HSE12s predicts that intermetallic TiW (P4/nmm) has a volume of the conventional unit cell (Z = 2) of 65.12 Å³.

HSE06+D3(BJ) predicts that C2H10N2O5 (P2_12_12) has a volume of the unit cell (Z = 2) of 304.4 Å³.